Simulation summary

ZnAlPS (P3m1)
functional: r2SCAN
magnetic moment per formula unit: 0.00 μB

Mg3W5Ag2 (P4/mmm)
functional: r2SCAN
total magnetic moment: 0.00 μB/formula unit

CoNi2Cu (P2/m)
functional: r2SCAN
remark: another spin order may be lower
total magnetic moment: 3.16 μB per formula unit

Ba5(O2)4(OH)2 (P1)
functional: r2SCAN
magnetic moment per formula unit: 0.00 μB

ScVCoB6 (P2/m)
functional: r2SCAN
net magnetic moment: 0.00 μB/formula unit

NaNb12C9S6 (P-31m)
functional: r2SCAN
magnetic moment: 0.00 μB/formula unit

AlCr2Se4 (Fd-3m)
functional: r2SCAN
magnetic moment: 6.96 μB/formula unit

Li3Ba4Ge3As2 (Pmm2)
functional: r2SCAN
net moment: 0.00 μB/formula unit

CoPdCu2In (P3m1)
functional: PBEsol
remark: not the ground state
magnetic moment: 1.46 μB/formula unit

MnSbSe2Br (Pnma)
functional: r2SCAN+rVV10
net magnetic moment: 0.00 μB/formula unit

spinel LiTi2O4
functional: r2SCAN+D4
total spin moment: 0.58 μB/formula unit

Cs3Cu8Se6 (C2/m)
functional: PBE
magnetic moment: 0.00 μB/formula unit

Ba4Sb2O9 (P63/m)
functional: r2SCAN
total spin moment: 0.00 μB per formula unit

Ru2Pt3Au2 (Pnma)
functional: r2SCAN
magnetic moment per formula unit: 0.00 μB

LiAlTe2 (Pna21)
functional: HSE06
magnetic moment per formula unit: 0.00 μB

calcium gallate (Cmcm)
functional: r2SCAN
total spin moment per formula unit: 0.00 μB

Cs17Pr18AgS36 (P3m1)
functional: HSEsol
remark: 4f moments left out
magnetic moment: 0.00 μB/formula unit

UCo4B4 (P4_2/nmc)
functional: r2SCAN
total magnetic moment: 1.5 μB/formula unit

TiMnIrNi (P4_2/mmc)
functional: r2SCAN+rVV10
remark: another spin order may be lower
magnetic moment: 3.83 μB per formula unit

WO(PO4)F (P-1)
functional: HSE06+D3
net magnetic moment: 0.00 μB/formula unit

Mg5Al6O14 (P2/m)
functional: r2SCAN
total spin moment: 0.00 μB/formula unit

Li4CdIn2GeTe2S6 (P2)
functional: r2SCAN
net magnetic moment per f.u.: 0.00 μB

W3Sb (Pm-3n)
functional: r2SCAN+rVV10
net magnetic moment: 0.00 μB/formula unit

LiNi2F5 (Cmcm)
functional: r2SCAN
magnetic moment: 0.00 μB per formula unit